Calculated properties

We ran r2SCAN with HSE06 band edges on Sb-site Si in Ba₂BiSbO₆ (No. 148) (under the most favorable growth conditions for the defect) and found that its formation energy with Fermi level in mid gap is 2.42 eV.

When Cu2ZnIrO6 (P1) is calculated with r2SCAN+U, the volume is 10.7 Å³ per atom.

When a (0001)-oriented Lu₂Tc₃Ge surface (No. 194) is calculated with RPBE, the adsorption energy of N by RPBE is -0.86 eV, the adsorption energy of O by RPBE is -0.78 eV and the adsorption energy of N less that of O by RPBE is -0.08 eV.

When titanium(0001) on a calcium fluoride (110) (fluorite structure) substrate is calculated with r2SCAN+rVV10 (remark: this method failed a lab check: a work of adhesion's change between two substrates), the work of separation is 0.940 J/m², the work of adhesion (at most twice the metal's surface energy) is 0.935 J/m² and the contact angle is 128 degrees.

We ran DFT-r2SCAN on Sc2CuZn16 (R3m) and found that its plasma frequency is 3.87 eV, its rms Fermi velocity is 5.49 ×10⁵ m/s, its resistivity times mean free path is 19.7 ×10⁻¹⁶ Ω m², its lowest plasma frequency is 3.83 eV, its highest plasma frequency is 3.89 eV and its resistivity times mean free path along best axis is 19.2 ×10⁻¹⁶ Ω m².

When Ca₂NiPt₃Al₄ (No. 115) is calculated with DFT-r2SCAN, the unscreened plasma energy of free electrons is 4.36 eV, the least unscreened plasma energy over polarisations is 3.53 eV, the lowest plasmon is 14.52 eV, the plasmonic quality −ε1/ε2 at 633 nm is 0.79, the sunlight absorbed by an opaque piece is 30 % and the daylight through a 10 nm film is 31 %.

We ran r2SCAN+rVV10 on R-3m GST124(0001) with a Fm-3m niobium nitride (100) overlayer and found that its shortest distance across is 3.08 Å.

We ran DFT-r2SCAN on Zr3Ti2Co4 (C2/m) and found that its magnetic moment is 0.00 μB per atom.

When CuMn₅O₁₂ (No. 12) is calculated with r2SCAN+U+rVV10, the nearest neighbours (Cu–O) is 1.86 Å and the nearest neighbours (Mn–O) is 1.89 Å.

When La₄YAg (No. 123) is calculated with DFT-r2SCAN, the volume is 34.3 Å³ per atom.

We ran DFT-r2SCAN on Dy₂Ni₁₂P₇ (No. 174) and found that its formation energy is -0.82 eV per atom.

When RuAsTe (P21/c) is calculated with DFT-r2SCAN, the mean Bader charge (Ru) is -0.03 e, the mean Bader charge (As) is -0.09 e and the mean Bader charge (Te) is 0.12 e.

When Ca₃Lu₄O₉ (No. 146) is calculated with DFT-r2SCAN, the isochoric specific heat at 298 K is 0.342 J/(g K).

We ran r2SCAN+rVV10 on RbTl₂InBr₄ (No. 10) and found that its energy above hull is 45 meV/atom, its cohesive energy is 2.88 eV/atom, its density is 5.24 g/cm³ and its formation energy with spin-orbit coupling is -1.073 eV/atom.

When BiTaO₄ (No. 141) is calculated with MS0, the electron effective mass is 0.52 electron masses.

We ran DFT-HSE06 on Ag₄TeF₁₀ (No. 87) and found that its calculated least direct gap is 0.44 eV.